- F6OSr4 in P4_2/nmc: r2SCAN + SOC valence spin splitting 0.00 meV, valence spin splitting coefficient α 0.00 eV Å, conduction spin splitting 0.00 meV, conduction spin splitting coefficient α 0.00 eV Å
- AgCuIn2S4 in I-42m: r2SCAN + SOC valence spin splitting 0.00 meV, valence spin splitting coefficient α 0.10 eV Å, conduction spin splitting 2 meV, conduction spin splitting coefficient α 0.29 eV Å
- C36H36N2Si2 in P-1: r2SCAN + SOC valence spin splitting 0.00 meV, valence spin splitting coefficient α 0.00 eV Å, conduction spin splitting 0.00 meV, conduction spin splitting coefficient α 0.00 eV Å
- AsAuSr2 in Fm-3m: r2SCAN + SOC valence spin splitting 0.00 meV, valence spin splitting coefficient α 0.00 eV Å, conduction spin splitting 0.00 meV, conduction spin splitting coefficient α 0.00 eV Å
- C14H12CdN6O6 in P2_1/c: r2SCAN + SOC valence spin splitting 0.00 meV, valence spin splitting coefficient α 0.00 eV Å, conduction spin splitting 0.00 meV, conduction spin splitting coefficient α 0.00 eV Å
- CsH2Se2Tl in I4/m: r2SCAN + SOC valence spin splitting 0.00 meV, valence spin splitting coefficient α 0.00 eV Å, conduction spin splitting 0.00 meV, conduction spin splitting coefficient α 0.00 eV Å
- O4TiZn2 in P4_322: r2SCAN + SOC valence spin splitting 7 meV, valence spin splitting coefficient α 0.06 eV Å, conduction spin splitting 0.00 meV
- BaP3 in C2/m: r2SCAN + SOC valence spin splitting 0.00 meV, valence spin splitting coefficient α 0.00 eV Å, conduction spin splitting 0.00 meV, conduction spin splitting coefficient α 0.00 eV Å
- HfMg2N4Zr in P2/m: r2SCAN + SOC valence spin splitting 0.00 meV, valence spin splitting coefficient α 0.00 eV Å, conduction spin splitting 0.00 meV, conduction spin splitting coefficient α 0.00 eV Å
- AgScSe2 in P-42_1m: r2SCAN + SOC valence spin splitting 0.00 meV, valence spin splitting coefficient α 0.10 eV Å, conduction spin splitting 0.00 meV
- AgCa2SbSe4 in P2/m: r2SCAN + SOC valence spin splitting 0.00 meV, valence spin splitting coefficient α 0.00 eV Å, conduction spin splitting 0.00 meV, conduction spin splitting coefficient α 0.00 eV Å
- BF4Rb in Pnma: r2SCAN + SOC valence spin splitting 0.00 meV, valence spin splitting coefficient α 0.00 eV Å, conduction spin splitting 0.00 meV, conduction spin splitting coefficient α 0.00 eV Å
- Zn(OH)F in Pnma: r2SCAN + SOC valence spin splitting 0.00 meV, valence spin splitting coefficient α 0.00 eV Å, conduction spin splitting 0.00 meV, conduction spin splitting coefficient α 0.00 eV Å
- H8Mg2Na2Ru in Pbam: r2SCAN + SOC valence spin splitting 0.00 meV, valence spin splitting coefficient α 0.00 eV Å, conduction spin splitting 0.00 meV, conduction spin splitting coefficient α 0.00 eV Å
- monoclinic GaTe in C2/m: r2SCAN + SOC valence spin splitting 0.00 meV, valence spin splitting coefficient α 0.00 eV Å, conduction spin splitting 0.00 meV, conduction spin splitting coefficient α 0.00 eV Å
- TlSO2Cl in P21: r2SCAN + SOC valence spin splitting 35 meV, conduction spin splitting 83 meV
- AgCKO3 in Pcca: r2SCAN + SOC valence spin splitting 0.00 meV, valence spin splitting coefficient α 0.00 eV Å, conduction spin splitting 0.00 meV, conduction spin splitting coefficient α 0.00 eV Å
- CrH12N4O4Pd in I4_1/amd: r2SCAN + SOC valence spin splitting 0.00 meV, valence spin splitting coefficient α 0.00 eV Å, conduction spin splitting 0.00 meV, conduction spin splitting coefficient α 0.00 eV Å
- Ni3Rb2S4 in P6_3/mmc: r2SCAN + SOC valence spin splitting 0.00 meV, valence spin splitting coefficient α 0.00 eV Å, conduction spin splitting 0.00 meV, conduction spin splitting coefficient α 0.00 eV Å
- C10H16N2O9S3 in P-1: r2SCAN + SOC valence spin splitting 0.00 meV, valence spin splitting coefficient α 0.00 eV Å, conduction spin splitting 0.00 meV, conduction spin splitting coefficient α 0.00 eV Å
- B6Ba2CaO12 in R-3: r2SCAN + SOC valence spin splitting 0.00 meV, valence spin splitting coefficient α 0.00 eV Å, conduction spin splitting 0.00 meV, conduction spin splitting coefficient α 0.00 eV Å
- PbB5O7F3 in Cmc21: r2SCAN + SOC valence spin splitting 0.00 meV, conduction spin splitting 57 meV, conduction spin splitting coefficient α 0.23 eV Å
- AcBrMoO4 in C2/m: r2SCAN + SOC valence spin splitting 0.00 meV, valence spin splitting coefficient α 0.00 eV Å, conduction spin splitting 0.00 meV, conduction spin splitting coefficient α 0.00 eV Å
- AlCl6Fr2Tl in Fm-3m: r2SCAN + SOC valence spin splitting 0.00 meV, valence spin splitting coefficient α 0.00 eV Å, conduction spin splitting 0.00 meV, conduction spin splitting coefficient α 0.00 eV Å
- H6K2PtS6 in P-3: r2SCAN + SOC valence spin splitting 0.00 meV, valence spin splitting coefficient α 0.00 eV Å, conduction spin splitting 0.00 meV, conduction spin splitting coefficient α 0.00 eV Å
- C19H18OS in P-1: r2SCAN + SOC valence spin splitting 0.00 meV, valence spin splitting coefficient α 0.00 eV Å, conduction spin splitting 0.00 meV, conduction spin splitting coefficient α 0.00 eV Å
- Ca2HfO6Zr in P2_1/c: r2SCAN + SOC valence spin splitting 0.00 meV, valence spin splitting coefficient α 0.00 eV Å, conduction spin splitting 0.00 meV, conduction spin splitting coefficient α 0.00 eV Å
- Mg5Se4Te in P3m1: r2SCAN + SOC valence spin splitting 0.00 meV, conduction spin splitting 0.00 meV
- CaCuSe2TeY in Cmcm: r2SCAN + SOC valence spin splitting 0.00 meV, valence spin splitting coefficient α 0.00 eV Å, conduction spin splitting 0.00 meV, conduction spin splitting coefficient α 0.00 eV Å
- C21H48N3NaZn in P1: r2SCAN + SOC valence spin splitting 0.00 meV, conduction spin splitting 0.00 meV
- O6SnWZn in P-31c: r2SCAN + SOC valence spin splitting 0.00 meV, valence spin splitting coefficient α 0.00 eV Å, conduction spin splitting 0.00 meV, conduction spin splitting coefficient α 0.00 eV Å
- C22H16Cd3N30S6 in P-1: r2SCAN + SOC valence spin splitting 0.00 meV, valence spin splitting coefficient α 0.00 eV Å, conduction spin splitting 0.00 meV, conduction spin splitting coefficient α 0.00 eV Å